First-principles data

| crystal | symmetry | theory | remark | result | measured |
|---|---|---|---|---|---|
| HgIr2O6 | C2/m | r²SCAN | - | antiferromagnetic transition temperature 305 K; T_MFA 545 K; Curie–Weiss temperature 111 K; magnon bandwidth 352 meV; maximum magnon propagation speed 52 km/s; min. magnon speed 16 km/s | - |
| MgMn2O4 | Cm | r2SCAN+U | - | antiferromagnetic transition temperature 130 K; T_MFA 210 K; Curie–Weiss temperature 94 K; magnon bandwidth 45 meV; maximum magnon propagation speed 3.6 km/s; min. magnon speed 2.3 km/s | MgMn2O4 (I41/amd): Curie-Weiss temperature -450 K; MgMn2O4 (spinel): Néel temperature 49 K |
| LaPtCrO6 | P-31c | r²SCAN | - | antiferromagnetic transition temperature 32 K; T_MFA 64 K; Curie–Weiss temperature 64 K; magnon bandwidth 50 meV | - |
| monoclinic LaZnFeSnO6 | Pc, no. 7 | r2SCAN+U | - | antiferromagnetic transition temperature 22 K; T_MFA 34 K; Curie–Weiss temperature -71 K; magnon bandwidth 4.3 meV; maximum magnon propagation speed 2.5 km/s; min. magnon speed 1.2 km/s | - |
| orthorhombic Cu3MnSe2S2 | Cmm2, no. 35 | r²SCAN | - | antiferromagnetic transition temperature 45 K; T_MFA 78 K; Curie–Weiss temperature 39 K; magnon bandwidth 47 meV; maximum magnon propagation speed 7.3 km/s; min. magnon speed 3.9 km/s | - |
| K2FeIO6 | Fm-3m | r²SCAN | - | antiferromagnetic transition temperature 91 K; T_MFA 196 K; Curie–Weiss temperature -458 K; magnon bandwidth 37 meV; maximum magnon propagation speed 22 km/s; min. magnon speed 7.1 km/s | - |
| cubic Fr2KCrH6 | Fm-3m, no. 225 | r²SCAN | - | antiferromagnetic transition temperature 0.74 K; T_MFA 1.3 K; Curie–Weiss temperature -4.3 K; magnon bandwidth 0.48 meV | - |
| tetragonal Pt2VAl | P4/mmm, no. 123 | r²SCAN | - | antiferromagnetic transition temperature 753 K; T_MFA 1170 K; Curie–Weiss temperature -1200 K; magnon bandwidth 338 meV; maximum magnon propagation speed 110 km/s; min. magnon speed 65 km/s | - |
| monoclinic SrGaWO5 | C2/c, no. 15 | r2SCAN+U | - | antiferromagnetic transition temperature 25 K; T_MFA 75 K; Curie–Weiss temperature 63 K; magnon bandwidth 78 meV; maximum magnon propagation speed 5.5 km/s; min. magnon speed 1.5 km/s | - |
| monoclinic CaMoO3 | P21/c, no. 14 | r²SCAN | - | antiferromagnetic transition temperature 322 K; T_MFA 399 K; Curie–Weiss temperature -183 K; magnon bandwidth 164 meV; maximum magnon propagation speed 46 km/s | - |
| K2OsBr6 | C2/m | r2SCAN+rVV10 | - | antiferromagnetic transition temperature 82 K; T_MFA 106 K; Curie–Weiss temperature -98 K; magnon bandwidth 29 meV; maximum magnon propagation speed 20 km/s; min. magnon speed 15 km/s | - |
| LaMnGa3 | Pm-3m | r²SCAN | - | antiferromagnetic transition temperature 1000 K; T_MFA 1300 K; Curie–Weiss temperature -799 K; magnon bandwidth 367 meV; maximum magnon propagation speed 140 km/s | - |
| monoclinic AgPd(SO4)2 | C2/m, no. 12 | r²SCAN | - | antiferromagnetic transition temperature 8.6 K; T_MFA 14 K; Curie–Weiss temperature -20 K; magnon bandwidth 8.9 meV; maximum magnon propagation speed 5.2 km/s; min. magnon speed 2.4 km/s | - |
| orthorhombic Rb3Mn2Cl4F3 | Imm2, no. 44 | r2SCAN+U | - | antiferromagnetic transition temperature 43 K; T_MFA 86 K; Curie–Weiss temperature -93 K; magnon bandwidth 8.9 meV; maximum magnon propagation speed 5.1 km/s | - |
| rhombohedral Gd6PoO12 | R-3, no. 148 | r²SCAN | - | antiferromagnetic transition temperature 2.7 K; T_MFA 9.7 K; Curie–Weiss temperature -27 K | - |
| monoclinic Cu3Ti2Nb2O12 | C2/m, no. 12 | r2SCAN+U | - | antiferromagnetic transition temperature 20 K; T_MFA 28 K; Curie–Weiss temperature -16 K; magnon bandwidth 19 meV; maximum magnon propagation speed 7.3 km/s; min. magnon speed 4.1 km/s | - |
| tetragonal Mg4MnTe4Se | I-4, no. 82 | r2SCAN+rVV10 | - | antiferromagnetic transition temperature 2.3 K; T_MFA 3.3 K; Curie–Weiss temperature -4.8 K; magnon bandwidth 0.42 meV; maximum magnon propagation speed 0.32 km/s; min. magnon speed 0.10 km/s | - |
| tetragonal V5Ge2Si | I4/mcm, no. 140 | r²SCAN | The state that began with all its spins parallel has lost its moments, and lies 6.4 meV per spin above this order in r2SCAN, which is far less than parallel spins do in the model. So its spins don't follow the model, and none of these values can be relied on | antiferromagnetic transition temperature 265 K; T_MFA 392 K; Curie–Weiss temperature -474 K; magnon bandwidth 382 meV; maximum magnon propagation speed 130 km/s | - |
| monoclinic Y4CoSe3 | P2/c, no. 13 | r²SCAN | - | antiferromagnetic transition temperature 218 K; T_MFA 355 K | - |
| α-MoCl3 | C2/m | r2SCAN+U+rVV10 | - | antiferromagnetic transition temperature 46 K; T_MFA 105 K; Curie–Weiss temperature -103 K | - |
| tetragonal Ca2CuFeO3Se | P4/nmm, no. 129 | r²SCAN | - | antiferromagnetic transition temperature 452 K; T_MFA 1050 K; Curie–Weiss temperature -1060 K; magnon bandwidth 114 meV; maximum magnon propagation speed 47 km/s | - |
| monoclinic Na2Fe(CO3)(SO4) | P21/m, no. 11 | r2SCAN+U | - | antiferromagnetic transition temperature 3.0 K; T_MFA 9.5 K; Curie–Weiss temperature -10 K; magnon bandwidth 1.3 meV | - |
| orthorhombic manganese telluride | Pnma, no. 62 | r²SCAN | - | antiferromagnetic transition temperature 223 K; T_MFA 563 K; Curie–Weiss temperature -1020 K; magnon bandwidth 63 meV; maximum magnon propagation speed 19 km/s; min. magnon speed 12 km/s | MnTe (P63/mmc): Néel temperature 307 K (thermopower in magnetic field); MnTe (phase not stated): Curie-Weiss temperature -690 K (hexagonal layer magnetic ion lattice) |
| monoclinic NaMo2(PO4)3 | C2, no. 5 | r2SCAN+U | - | antiferromagnetic transition temperature 21 K; T_MFA 43 K; Curie–Weiss temperature 6.5 K; magnon bandwidth 14 meV; maximum magnon propagation speed 3.0 km/s; min. magnon speed 1.3 km/s | - |